Calculated properties

[PET-MAD-S 1.6 (machine-learned potential)] TiAl3-type InPd3 (I4/mmm): unit cell volume (8 atoms) = 128.0 Å³, volume per atom = 16.00 Å³
[MACE-MPA-0 (machine-learned potential)] Al3Ti3C4 (aluminum titanium carbide) (P3m1): unit cell volume (10 atoms) = 124.8 Å³
[r2SCAN+rVV10] PdSeO3 (P21/m): unit cell volume (Z = 2) = 150.1 Å³, volume per atom = 15.01 Å³
[r2SCAN+rVV10] PtIrTe3 (R-3m): cell volume V (hexagonal axes) = 712.2 Å³, number of formula units Z = 6
[PET-OMat-S+D3(BJ) (machine-learned potential)] As2SSe2 (C2/m): cell volume V = 218.0 Å³, number of formula units Z = 2
[r²SCAN] intermetallic Fe2Co13 (P-1): cell volume V = 164.2 Å³, number of atoms in the cell = 15
[GGA-PBE] AlGa3PAs3 (Amm2): conventional cell volume = 367.2 Å³, number of formula units Z = 2
[GGA-PBEsol] intermetallic TaPb2 (Fddd): unit cell volume = 1133 Å³, number of atoms in the cell = 48
[PET-MAD-S 1.6 (machine-learned potential)] RbNaS (rubidium sodium sulfide) (P4/nmm): unit cell volume = 165.5 Å³, number of formula units Z = 2
[r²SCAN] CoNi3Ge2Si2 (Amm2): cell volume (Z = 2) = 192.3 Å³
[r²SCAN] intermetallic Mn2GaBi3 (P-4m2): unit-cell volume = 141.0 Å³, number of atoms in the cell = 6
[LDA] RbMg4As3 (rubidium magnesium arsenide) (P4/mmm): cell volume V = 198.1 Å³, number of formula units Z = 1
[GGA-PBEsol] Sn6Ge3Si5 (R3m): cell volume V (hexagonal axes, Z = 3) = 1114 Å³
[GGA-PBEsol] Lu3S4 (lutetium sulfide) (I-43d): cell volume (Z = 4) = 517.5 Å³
[GGA-PBEsol] Bi9Se4S2 (P-1): unit cell volume (Z = 1) = 426.6 Å³, volume per atom = 28.44 Å³
[sX-LDA] ScBr2I (C2/m): unit cell volume = 509.6 Å³, number of formula units Z = 4
[r²SCAN] HfTiN (hafnium titanium nitride) (P4/nmm): cell volume V (6 atoms) = 81.84 Å³
[PET-MAD-S 1.6 (machine-learned potential)] Zr4CN3 (P-3m1): cell volume (8 atoms) = 98.26 Å³
[GGA-PBEsol] FeCo6NiPd (Cm): unit-cell volume = 198.3 Å³, number of formula units Z = 2
[PET-OMAD-S (machine-learned potential)] intermetallic Ca2Ga3Zn (Cm): unit cell volume = 242.8 Å³, number of atoms in the cell = 12
[r²SCAN] La4Ga6O15 (lanthanum gallium oxide) (Ima2): volume of the conventional unit cell (Z = 4) = 1357 Å³, volume per atom = 13.57 Å³
[r2SCAN+rVV10] Li4ThBi2Te (lithium thorium bismuth telluride) (R-3m): cell volume (hexagonal axes, Z = 3) = 628.8 Å³
[PBE+U] MnLa2SbO7 (Imma): unit cell volume (44 atoms) = 608.1 Å³, volume per atom = 13.82 Å³
[PET-OMAD-S (machine-learned potential)] Hf5TiMo2N4 (hafnium titanium molybdenum nitride) (C2): volume of the unit cell = 333.8 Å³, number of formula units Z = 2